First-principles data

CrNbI6 (Cm) was studied in r²SCAN+U+rVV10, where its energy separation to the next valence band of the same spin equals 0.11 eV.
Ti4V(PO4)6 (R-3) was studied in r²SCAN+U, where its energy separation to the next valence band of the same spin equals 0.00 eV and its energy distance to the opposite-spin VBM equals 1.83 eV.
Within r2SCAN, K2HgF6 (P-3m1) is found to have an energy separation to the next valence band of the same spin of 0.06 eV.
Within r²SCAN+rVV10, CsPuSnI6 (P312) is found to have an energy separation to the next valence band of the same spin of 0.09 eV and an energy distance to the opposite-spin VBM of 0.31 eV.
Within r2SCAN, Cs3(AsF6)F (P4/mbm) is found to have an energy separation to the next valence band of the same spin of 2.00 eV.
CaFeF5 (C2/c) was studied in r²SCAN+U, where its energy separation to the next valence band of the same spin equals 0.02 eV.
CoMnO4 (P-1) was studied in r²SCAN+U, where its energy separation to the next valence band of the same spin equals 0.17 eV.
LiRa3IrO6 (C2/c) was studied in r2SCAN, where its energy separation to the next valence band of the same spin equals 0.26 eV.